Calculated properties

- vertical PdSe$_{2}$/MoSSe heterostructure of monolayers: HSE06 with r²SCAN's spin-orbit shift theoretical lower sheet's gap 1.94 eV, theoretical upper sheet's gap 2.25 eV
- N$_{2}$Sc$_{3}$ (space group P$\bar{3}$m1): DFT-r2SCAN highest phonon frequency 564 cm-1, mean phonon frequency 343 cm-1, Debye temperature of the mean phonon frequency 658 K, widest phonon gap 39 cm-1, zero point energy 63.8 meV/atom, isochoric specific heat at 298 K 0.604 J/(g K)
- GeRhRuV (space group I$\bar{4}$m2): DFT-r2SCAN plasma frequency 3.51 eV, rms Fermi velocity 3.38 ×10⁵ m/s, resistivity times mean free path 15.4 ×10⁻¹⁶ Ω m², lowest plasma frequency 2.22 eV, highest plasma frequency 5.20 eV, resistivity times mean free path along best axis 7.81 ×10⁻¹⁶ Ω m²
- zincblende CdSe (space group F$\bar{4}$3m), In$_{\mathrm{Cd}}$, optimal growth conditions for forming the defect: r²SCAN+rVV10 with HSE06 band edges (remark: further charges may be stable) formation energy with Fermi level at valence band top (charge +1) -1.24 eV, formation energy with Fermi level at valence band top (charge 0) 0.26 eV
- MoNiAu2 (space group P4mm): DFT (LDA) formation energy 0.03 eV per atom
- NbPtCu (space group P-6m2), (11-20) surface, 10.8 Å film: DFT-r2SCAN surface energy 2.40 J/m²
- Im-3m Na(100) on Pnma Ir2Si(001): r²SCAN+rVV10 work of separation 1.82 J/m², shortest distance across 2.82 Å, contact potential -2.49 eV
- Ag$_{5}$Au (space group P4/mmm): DFT-PBEsol resistivity times mean free path, ρλ (along c) 10.30 10⁻¹⁶ Ω m²
- BaCu$_{6}$Si$_{2}$ (space group P4/mmm): DFT-r2SCAN unscreened plasma energy of free electrons 5.06 eV, least unscreened plasma energy over polarisations 3.20 eV, lowest plasmon 12.41 eV, plasmonic quality −ε1/ε2 at 633 nm 0.63, sunlight absorbed by an opaque piece 34 %, daylight through a 10 nm film 34 %
- O$_{12}$P$_{4}$Sb (space group C2/c): DFT-r2SCAN nearest neighbours (P–O) 1.48 Å, nearest neighbours (Sb–O) 2.15 Å
- Na2SiSeO6 (space group R3), +2.25% biaxial strain in the (11-20) plane, other dimensions held: G0W0+BSE binding energy of the lowest direct exciton 1.512 eV, energy of the lowest bright exciton 4.943 eV, refractive index at 589 nm with excitons 1.812
- CeO$_{6}$PtSr$_{2}$ (space group P2$_{1}$/c): DFT-r2SCAN formation energy -2.61 eV per atom
- C$_{2}$PtRb$_{2}$ (space group P$\bar{3}$m1), negative charge carriers (e⁻): HSE06 with spin–orbit coupling highest power factor over relaxation time (300 K) 12 ×10¹⁰ W/(m K² s), highest power factor over relaxation time (600 K) 32 ×10¹⁰ W/(m K² s), highest power factor over relaxation time (900 K) 51 ×10¹⁰ W/(m K² s)
- Al$_{2}$GeS (space group I$\bar{4}$2d): DFT-HSE06 theoretical least direct gap 2.14 eV, theoretical band gap with spin-orbit coupling 1.76 eV
- Pd$_{5}$Sc$_{4}$Y (space group P4/mmm): DFT-r2SCAN bulk modulus 116 GPa
- NiPt$_{2}$Y$_{3}$Zn$_{3}$ (space group P$\bar{6}$2m): DFT-r2SCAN electrons per atom (filled shells, Zn 3d) 10, band centre from the Fermi level (filled shells, Zn 3d) -7.25 eV
- AlBiSe$_{3}$ (space group Ama2): r²SCAN+D4 density 5.34 g/cm³, energy above competing phases 25 meV/atom
- a-Y$_{0.38}$Zn$_{0.36}$Si$_{0.26}$O$_{x}$: DFT-r2SCAN (remark: a learned potential made the glass) static dielectric constant 11.877
- Mg$_{2}$S$_{3}$Zn (space group Cc), negative charge carriers (e⁻): HSE06 with spin–orbit coupling highest power factor over relaxation time (300 K) 2.1 ×10¹⁰ W/(m K² s), highest power factor over relaxation time (600 K) 7.3 ×10¹⁰ W/(m K² s), highest power factor over relaxation time (900 K) 20 ×10¹⁰ W/(m K² s)
- Au$_{4}$Mg$_{2}$SnY (space group R$\bar{3}$m): DFT-r2SCAN interband ε2 (0.5 eV) 52, interband ε2 (0.75 eV) 45, interband ε2 (1 eV) 46, interband ε2 (1.25 eV) 39, interband ε2 (1.5 eV) 23, interband ε2 (2 eV) 21
- CsPaS$_{3}$ (space group Pm$\bar{3}$m), elements: metals: r²SCAN+rVV10 energy of the cheapest swap of two unlike atoms 4.51 eV
- LaCuMgFeO6 (space group Pc): r²SCAN+U field gradient Vzz (La) -12.0 ×10²¹ V/m², field gradient's asymmetry (La) 0.88, quadrupole coupling size (La) 59.9 MHz, highest NQR line (La) 11.8 MHz, field gradient Vzz (Cu) -14.3 ×10²¹ V/m², field gradient's asymmetry (Cu) 0.03
- Sn5SeS4 (space group C2/m), holes: r²SCAN with spin–orbit coupling (remark: The undoped crystal's own electrons and holes change the coefficient by 10 μV/K or more up to 10¹⁹ per cm³ at 300 K, up to 10²⁰ at 600 K and up to 10²⁰ at 900 K, and the second set's often at heavier doping and lower temperature too. Those values, of which some even have their sign reversed, hang on the gap, and on giving electrons and holes the same relaxation time. r2SCAN usually makes a gap too narrow. HSE06 gives these bands a gap of 0.13 eV) Seebeck coefficient at 900 K (doping 1e+18 per cm³) -16 μV/K, Seebeck coefficient at 900 K (doping 1e+19 per cm³) 4 μV/K, Seebeck coefficient at 900 K (doping 1e+20 per cm³) 128 μV/K, Seebeck coefficient at 900 K (doping 1e+21 per cm³) 89 μV/K
- K$_{2}$MgTe$_{2}$ (space group Cmc2$_{1}$): DFT-r2SCAN electronic permittivity by r2SCAN 4.15